- Ti$_{8}$ON$_{7}$ (Fm-3m, no. 225): isotropic Eliashberg theory in r2SCAN superconducting temperature by isotropic Eliashberg theory 8.3 K
- Zr$_{2}$Nb$_{4}$In (I4/mmm, no. 139): isotropic Eliashberg theory in r2SCAN superconducting temperature by isotropic Eliashberg theory 12.3 K
- Ti4Nb2GaAlH2 (C2), spin-orbit: if heavy: isotropic Eliashberg theory in r2SCAN superconducting temperature by isotropic Eliashberg theory 2.2 K
- scandium monoselenide (ScSe) (P6$_{3}$/mmc, no. 194), spin-orbit: if heavy: isotropic Eliashberg theory in r2SCAN superconducting temperature by isotropic Eliashberg theory 0.0 K
- TiNb$_{2}$C$_{3}$ (P-3m1, no. 164): isotropic Eliashberg theory in PBEsol superconducting temperature by isotropic Eliashberg theory 5.5 K
- Th2NiC2 (I4/mmm): isotropic Eliashberg theory in PBEsol superconducting temperature by isotropic Eliashberg theory 0.0 K